First-principles data

[GGA-PBEsol] naquite (iron monosilicide), +2% (001) biaxial strain: lowest zone-center optical phonon frequency (negative if imaginary) = 199.3 cm^-1
[r²SCAN] C15 V2Ta (Fd-3m): lowest zone-center optical phonon frequency (negative if imaginary) = 148.2 cm^-1
[r²SCAN] AgMg2AlS4 (I-42m): lowest zone-center optical phonon frequency (negative if imaginary) = 64.04 cm^-1, lattice thermal conductivity parallel to c (300 K) = 4.029 W/mK
[GGA-PBEsol] InAgAt4 (I-4), -1.6% (001) biaxial strain: lowest zone-center optical phonon frequency (negative if imaginary) = 19.94 cm^-1
[r2SCAN+D3(BJ)] NS (P21/c) (remark: doubtful: a label or description may not fit the structure that was computed): lowest zone-center optical phonon frequency (negative if imaginary) = 84.90 cm^-1
[PET-MAD-S 1.6 (machine-learned potential)] InGa2PSb2 (Cm): lowest zone-center optical phonon frequency (negative if imaginary) = 52.33 cm^-1, orientation-averaged phonon thermal conductivity at 300 K = 12.13 W/mK, direction-averaged lattice contribution to the thermal conductivity at 300 K with every element isotopically pure = 12.27 W/mK
[AM05] B2 CoAl (Pm-3m), +3% shear strain between [001] and [110]: lowest zone-center optical phonon frequency (negative if imaginary) = 325.2 cm^-1
[r²SCAN] GaZn2AgS4 (I-42m): lowest zone-center optical phonon frequency (negative if imaginary) = 58.34 cm^-1, orientation-averaged phonon thermal conductivity at 300 K = 5.245 W/mK, in-plane (⊥ c) lattice thermal conductivity at 300 K = 5.408 W/mK, lattice thermal conductivity parallel to c (300 K) = 4.920 W/mK, direction-averaged lattice contribution to the thermal conductivity at 300 K with every element isotopically pure = 5.312 W/mK